| Compound | Symmetry | Method | Remark | Result |
|---|---|---|---|---|
| Na3VO4 | P21 | DFT-r2SCAN | - | net magnetic moment 0.00 μB per formula unit |
| TiAu5 | Cmmm | DFT-HSE06 | another spin order may be lower | net magnetic moment 1.16 μB per formula unit |
| Heusler Co₂FeIn | - | DFT (LDA) | - | net magnetic moment 5.02 μB/formula unit |
| B16 Bi7 O48 Sc8 Tl1 | R3̄ | r2SCANh | - | total magnetic moment per formula unit 0.00 μB |
| L12 TaCo₃ | - | DFT-r2SCAN | - | net moment per formula unit 1.82 μB |
| Cl2 Zn1 | I4₁/amd | DFT-r2SCAN | - | total magnetic moment per formula unit 0.00 μB |
| K3 Nb1 S4 | I4̄3m | DFT-r2SCAN | - | magnetic moment 0.00 μB per formula unit |
| Co1 Fe2 Se4 | C2/m | DFT-HSE06 | other calculations of this phase find no net moment | magnetic moment 7.01 μB/formula unit |
| Ga1 O6 Ru1 Sb1 | P4₂nm | DFT-r2SCAN | - | net magnetic moment 0.00 μB/formula unit |
| Na6O(SO4)2 | Fm-3m | DFT-PBEsol | - | net magnetic moment 0.00 μB per formula unit |
| Bi2 K6 O1 | Amm2 | r2SCAN+rVV10 | - | net moment 0.00 μB/formula unit |
| Ba1 Bi2 Rh3 | P6/mmm | DFT-r2SCAN | - | net moment per formula unit 0.00 μB |
| K1 Mn2 Te4 Y1 | Cm | DFT-r2SCAN | - | magnetic moment per formula unit 0.00 μB |
| Ga1 Mn3 N1 | Pm3̄m | LAK | - | total magnetic moment 11.29 μB per formula unit |
| Co4Ni | Immm | WC | - | total magnetic moment 7.19 μB per formula unit |
| As1 Fe1 O1 Sr1 | Pm | DFT-r2SCAN | - | total spin moment 0.00 μB/formula unit |
| O3 Sr1 Te1 | R3c | DFT-r2SCAN | - | magnetic moment 0.00 μB per formula unit |
| Cd1 Cl2 F4 Hg2 | P3̄m1 | r2SCAN+rVV10 | - | magnetic moment 0.00 μB per formula unit |
| F2 Pb1 | Fm3̄m | DFT-HSE06 | - | net magnetic moment 0.00 μB per formula unit |
| Co3 Mg13 O16 | Pm3̄m | DFT-HSE06 | - | total magnetic moment 0.00 μB/formula unit |
| Fe3 Sn1 | P6₃/mmc | OFR2 | - | net magnetic moment 7.03 μB per formula unit |
| N3 Y1 Zr2 | I4/mmm | DFT-r2SCAN | - | net moment per formula unit 0.00 μB |
| Cr2 F5 | C2/m | DFT-PBE | - | total spin moment per formula unit 0.00 μB |
| Fe1 Pd8 | I4/mmm | DFT-r2SCAN | - | total magnetic moment per formula unit 6.34 μB |